DFT results

Ca5La3S8 (R-3m) by r2SCAN meta-GGA -> calculated density 3.77 g/cm³, decomposition energy (negative if stable) 55 meV/atom, atomization energy per atom 5.26 eV/atom, density of states at the Fermi level 0.34 per eV per atom
amorphous Si59Al41 oxynitride with 22% N by r²SCAN+rVV10 (remark: a learned potential made the glass) -> mass density (ρ) 2.757 g/cm³, Young's modulus E 125.718 GPa, average cation coordination number 4.148, average bond length 1.732 Å, energy of formation ΔEf -2.567 eV/atom
HfZrMoNi (P4mm) by r2SCAN meta-GGA -> calculated density 10.22 g/cm³, avg. NN distance rNN 2.811 Å, lattice parameter a 3.287 Å, c-axis lattice parameter 6.383 Å, mean bond length between the Ni site and its 8 nearest neighbours 2.812 Å
PbSnBeSe3 (I4mm) by r2SCAN meta-GGA -> calculated density 6.176 g/cm³, avg. NN distance rNN 2.433 Å, lattice parameter a 4.216 Å, c-axis lattice parameter 17.30 Å, mean bond length between the Be site and its 2 nearest neighbours 2.195 Å